Computed values

When NTa (P-62m) is measured, the cohesive energy is 7.8 eV per atom (hexagonal, atomization enthalpy at 298 K, thermochemical cycle) and the density is 13.8 g/cm³ (ε, hexagonal). When NTa (phase not stated) is measured, the formation enthalpy is -1.26 eV/atom (298 K). We ran r²SCAN on ε-NTa in #189 and found that its hull distance is 0.0 meV per atom, its cohesive energy is 7.73 eV/atom, its DOS(E_F) is 0.08 per eV per atom, its unrenormalized Sommerfeld coefficient γ_0 is 0.38 mJ/(mol K²), its crystallographic density D_x is 14.25 g/cm^3 and its heat of formation with spin-orbit effects included is -1.350 eV/atom.
When orthorhombic AlCr₂Fe in #47 (-1.2% biaxial strain in the (001) plane) is calculated with PBEsol+DMFT, the Sommerfeld parameter γ is 15.024 mJ/(mol K²).
We ran r2SCAN+U on trigonal EuMnO₆Te in #149 and found that its hull distance is 0.0 meV per atom, its DOS(E_F) is 0.35 per eV per atom, its unrenormalized Sommerfeld coefficient γ_0 is 7.29 mJ/(mol K²), its crystallographic density D_x is 6.10 g/cm^3 and its heat of formation with spin-orbit effects included is -2.101 eV/atom.
We ran r²SCAN on Ca8Mg2Pd in C2/m and found that its hull distance is 56 meV per atom, its cohesive energy is 2.33 eV/atom, its DOS(E_F) is 1.00 per eV per atom, its unrenormalized Sommerfeld coefficient γ_0 is 25.9 mJ/(mol K²) and its crystallographic density D_x is 2.08 g/cm^3.
We ran r²SCAN on tetragonal Ca₂Ga₃GePt₄ in #115 and found that its hull distance is 12 meV per atom, its cohesive energy is 4.85 eV/atom, its DOS(E_F) is 0.45 per eV per atom, its unrenormalized Sommerfeld coefficient γ_0 is 10.6 mJ/(mol K²), its crystallographic density D_x is 10.2 g/cm^3 and its heat of formation with spin-orbit effects included is -0.896 eV/atom.
We ran r²SCAN on orthorhombic Ag₅Ga₄Sr₂ in #69 and found that its hull distance is 74 meV per atom, its cohesive energy is 2.92 eV/atom, its DOS(E_F) is 0.38 per eV per atom, its unrenormalized Sommerfeld coefficient γ_0 is 9.8 mJ/(mol K²) and its crystallographic density D_x is 6.89 g/cm^3.
When tetragonal CoTa₂ in #140 (-1.5% uniaxial strain along [110]) is calculated with PBEsol+DMFT, the Sommerfeld parameter γ is 6.066 mJ/(mol K²).
When cubic Cu₃O₄Sr in #223 (element: Sr) is calculated with harmonic phonons in HSE06 (with PBEsol+U's Born charges), the upper edge divided by lower edge of the lowest-frequency gap in the HSE06 phonon spectrum (set to 1 without a gap) is 1, the E_ZPE from HSE06 phonons is 56.9 meV per atom, the S_vib (298 K, HSE06) is 166.4 J/(mol K), the isochoric phonon heat capacity at 298 K (harmonic, HSE06 hybrid functional) is 163.2 J/(mol K), the HSE06 Sr-projected mean phonon frequency is 191 cm^-1 and the ⟨F⟩_Sr (HSE06) is 215 N/m.
We ran r2SCAN+U on Ba2CoGe2O7 in P-421m and found that its isochoric heat capacity C_V at T = 50 K is 58 J/(mol K), its isochoric heat capacity C_V at T = 100 K is 122 J/(mol K), its isochoric heat capacity C_V at T = 200 K is 196 J/(mol K), its isochoric heat capacity C_V at T = 298 K is 234 J/(mol K), its isochoric heat capacity C_V at T = 600 K is 278 J/(mol K) and its isochoric heat capacity C_V at T = 1000 K is 292 J/(mol K).
When orthorhombic MgNi₅P₂ in #71 is calculated with PBEsol+DMFT, the Sommerfeld parameter γ is 15.520 mJ/(mol K²).
We ran r²SCAN on monoclinic BaF₇Ta in #11 and found that its entropy of lattice vibrations at 50 K is 31.5 J/(mol K), its entropy of lattice vibrations at 100 K is 83.7 J/(mol K), its entropy of lattice vibrations at 200 K is 172.8 J/(mol K), its entropy of lattice vibrations at 298 K is 242.1 J/(mol K), its entropy of lattice vibrations at 600 K is 383.4 J/(mol K) and its entropy of lattice vibrations at 1000 K is 495.0 J/(mol K).
We ran r²SCAN on orthorhombic MnRh₂Sr₂ in #71 and found that its hull distance is 12 meV per atom, its cohesive energy is 3.82 eV/atom, its DOS(E_F) is 0.43 per eV per atom, its unrenormalized Sommerfeld coefficient γ_0 is 5.10 mJ/(mol K²) and its crystallographic density D_x is 6.26 g/cm^3.
When a-(B₂O₃)₀.₆₈(Y₂O₃)₀.₁₇(P₂O₅)₀.₁₅ is calculated with r2SCAN+rVV10 (remark: a learned potential made the glass), the vibrational entropy at 300 K is 1.72 k_B per atom and the phonon zero-point energy is 115 meV per atom.
We ran r2SCAN+U on triclinic Ca₂Cl₂NiO₁₀Te₄ in #2 and found that its entropy of lattice vibrations at 50 K is 49 J/(mol K), its entropy of lattice vibrations at 100 K is 148 J/(mol K), its entropy of lattice vibrations at 200 K is 329 J/(mol K), its entropy of lattice vibrations at 298 K is 469 J/(mol K), its entropy of lattice vibrations at 600 K is 762 J/(mol K) and its entropy of lattice vibrations at 1000 K is 994 J/(mol K).
When rhombohedral O₆PtSr₄ in #167 is calculated with r2SCAN, quasi-harmonic to first order, at constant pressure, with the electrons' part, if any, the C_p(300 K) from r2SCAN is 234 J/(mol K).
When orthorhombic CuLi₂O₂ in #71 is calculated with r²SCAN, the isochoric heat capacity C_V at T = 50 K is 7.5 J/(mol K), the isochoric heat capacity C_V at T = 100 K is 26.5 J/(mol K), the isochoric heat capacity C_V at T = 200 K is 68.0 J/(mol K), the isochoric heat capacity C_V at T = 298 K is 91.5 J/(mol K), the isochoric heat capacity C_V at T = 600 K is 115.0 J/(mol K) and the isochoric heat capacity C_V at T = 1000 K is 121.0 J/(mol K).
When monoclinic RhTe₄V in #10 is calculated with r2SCAN+rVV10, the hull distance is 116 meV per atom, the cohesive energy is 3.86 eV/atom, the DOS(E_F) is 0.63 per eV per atom, the unrenormalized Sommerfeld coefficient γ_0 is 8.94 mJ/(mol K²), the crystallographic density D_x is 7.31 g/cm^3 and the heat of formation with spin-orbit effects included is -0.400 eV/atom.
When tetragonal Ni₄P₄Ta₅ in #87 is calculated with r²SCAN, the isochoric heat capacity C_V at T = 50 K is 60 J/(mol K), the isochoric heat capacity C_V at T = 100 K is 160 J/(mol K), the isochoric heat capacity C_V at T = 200 K is 255 J/(mol K), the isochoric heat capacity C_V at T = 298 K is 287 J/(mol K), the isochoric heat capacity C_V at T = 600 K is 315 J/(mol K) and the isochoric heat capacity C_V at T = 1000 K is 321 J/(mol K).
When hexagonal N₂OSnTi₄ in #187 is calculated with r²SCAN, the hull distance is 52 meV per atom, the cohesive energy is 6.03 eV/atom, the DOS(E_F) is 0.53 per eV per atom, the unrenormalized Sommerfeld coefficient γ_0 is 9.92 mJ/(mol K²), the crystallographic density D_x is 6.12 g/cm^3 and the heat of formation with spin-orbit effects included is -1.725 eV/atom.
When tetragonal Au₇Ca₂Zn in #115 is calculated with r²SCAN, the hull distance is 72 meV per atom, the cohesive energy is 3.45 eV/atom, the DOS(E_F) is 0.39 per eV per atom, the unrenormalized Sommerfeld coefficient γ_0 is 9.2 mJ/(mol K²), the crystallographic density D_x is 12.16 g/cm^3 and the heat of formation with spin-orbit effects included is -0.491 eV/atom.
We ran PBEsol+DMFT on the (100) surface plane of tetragonal AgCaGeNi in #129 (3.9 Å film) and found that its Sommerfeld parameter γ is 7.492 mJ/(mol K²).
When amorphous Co₆₂Ni₅B₃₃ alloy is calculated with r²SCAN (remark: a learned potential made the glass), the vibrational entropy at 300 K is 2.65 k_B per atom and the phonon zero-point energy is 57.2 meV per atom.
When Au₃In with silver occupying 7 out of 18 gold sites is calculated with r²SCAN, the (V_compound − V_elements)/V_elements is -6.36 %, the enthalpy of formation is -0.1517 eV/atom and the energy relative to competing phases is -0.0142 eV/atom.
We ran PBEsol+DMFT on orthorhombic AlGa₂PdPt₂Ti₃ in #38 and found that its Sommerfeld parameter γ is 12.924 mJ/(mol K²).